DFT results

- In2Ga (P-62m): rev-vdW-DF2 volume of the conventional unit cell 224.4 Å³, number of atoms in the cell 9
- PbFCl-type BaFCl: PBEsol unit cell volume (6 atoms) 135.9 Å³